formula & space group & functional & result \\
\hline
ScZr$_{2}$Ni$_{3}$ & P4/mmm & r2SCAN meta-GGA & per-atom electron population of the occupied Sc(3d) states 1.9; E$_{F}$-referenced center of mass of the occupied Sc 3d partial DOS -2.18 eV; per-atom electron population of the occupied Zr(4d) states 3.2; E$_{F}$-referenced center of mass of the occupied Zr 4d partial DOS -2.60 eV; per-atom electron population of the occupied Ni(3d) states 8.8; E$_{F}$-referenced center of mass of the occupied Ni 3d partial DOS -2.25 eV \\
La$_{5}$RuZn$_{2}$ & Pbam & r2SCAN meta-GGA & per-atom electron population of the occupied La(5d) states 2.4; E$_{F}$-referenced center of mass of the occupied La 5d partial DOS -1.36 eV; per-atom electron population of the occupied La(4f) states 0.2; E$_{F}$-referenced center of mass of the occupied La 4f partial DOS -1.25 eV; per-atom electron population of the occupied Ru(4d) states 7.3; E$_{F}$-referenced center of mass of the occupied Ru 4d partial DOS -2.18 eV \\
Ba$_{3}$W$_{2}$O$_{9}$ & R$\bar{3}$m & r2SCAN meta-GGA & per-atom electron population of the occupied Ba(5p) states 5.9; barium 5p band centre (filled states only, valence band top at zero) -10.32 eV; per-atom electron population of the occupied W(5d) states 3.1; tungsten 5d band centre (filled states only, valence band top at zero) -3.92 eV; per-atom electron population of the occupied O(2p) states 5.0; oxygen 2p band centre (filled states only, valence band top at zero) -2.07 eV \\
K$_{2}$OsNCl$_{5}$ & Pnma & r2SCAN meta-GGA & per-atom electron population of the occupied Cl(3p) states 5.5; chlorine 3p band centre (filled states only, valence band top at zero) -2.39 eV \\
CaScO(AsO$_{4}$) & C2/c & r2SCAN meta-GGA & per-atom electron population of the occupied O(2p) states 5.0; oxygen 2p band centre (filled states only, valence band top at zero) -2.73 eV \\
Nd$_{4}$Os$_{6}$O$_{19}$ & I23 & r2SCAN meta-GGA & per-atom electron population of the occupied Nd(5d) states 1.1; neodymium 5d band centre (filled states only, valence band top at zero) -4.94 eV; per-atom electron population of the occupied Os(5d) states 5.5; osmium 5d band centre (filled states only, valence band top at zero) -4.92 eV; per-atom electron population of the occupied O(2p) states 4.9; oxygen 2p band centre (filled states only, valence band top at zero) -4.99 eV \\
Au$_{2}$SnP$_{2}$ & Cmcm & r2SCAN meta-GGA & per-atom electron population of the occupied Au(5d) states 9.5; E$_{F}$-referenced center of mass of the occupied Au 5d partial DOS -5.06 eV; per-atom electron population of the occupied Sn(5s) states 1.8; E$_{F}$-referenced center of mass of the occupied Sn 5s partial DOS -6.75 eV; per-atom electron population of the occupied Sn(5p) states 2.5; E$_{F}$-referenced center of mass of the occupied Sn 5p partial DOS -2.94 eV \\
Sc(ClO$_{4}$)$_{2}$(OH)·H$_{2}$O & P2$_{1}$/c & r2SCAN+rVV10 & per-atom electron population of the occupied Sc(3d) states 1.1; scandium 3d band centre (filled states only, valence band top at zero) -3.33 eV; per-atom electron population of the occupied H(1s) states 0.3; hydrogen 1s band centre (filled states only, valence band top at zero) -6.52 eV; per-atom electron population of the occupied Cl(3p) states 1.4; chlorine 3p band centre (filled states only, valence band top at zero) -7.36 eV \\